NaSrNiH₆ (F-43m) | r2SCAN | unit cell volume (36 atoms) 377.3 Å³ | volume per atom 10.48 Å³
galenobismutite (PbBi₂S₄) | PBE0 (remark: it relaxed far from the starting structure) | volume of the conventional unit cell 733.3 Å³ | number of formula units Z 4